First-principles data

Crystal, Symmetry, Functional, Result, measured
Cl₂HNZr, Pnma, r2SCAN+rVV10, shear modulus 27.9 GPa; Young's modulus 68.5 GPa, -
AlH₄K, Ama2, r²SCAN, density 1.27 g/cm³; cohesive energy 2.55 eV/atom, AlH4K (Pnma): density 1.24 g/cm³
Li₄S₄Sn, I4₁/amd, r²SCAN, energy above competing phases 82 meV/atom, -
B19 IrW, -, PBE, shear modulus 187 GPa; Young's modulus 472 GPa, -